Computed values

DFT (r2SCAN) predicts that Ca2MoO5 (C2) has a mean phonon frequency ⟨ω⟩ for Ca atoms of 227 cm⁻¹, a mean phonon frequency ⟨ω⟩ for Mo atoms of 278 cm⁻¹ and a mean phonon frequency ⟨ω⟩ for O atoms of 426 cm⁻¹. DFT (r2SCAN) predicts that SrLa2SnO6 (R-3) has a mean phonon frequency ⟨ω⟩ for Sr atoms of 162 cm⁻¹, a mean phonon frequency ⟨ω⟩ for La atoms of 128 cm⁻¹, a mean phonon frequency ⟨ω⟩ for Sn atoms of 212 cm⁻¹ and a mean phonon frequency ⟨ω⟩ for O atoms of 368 cm⁻¹.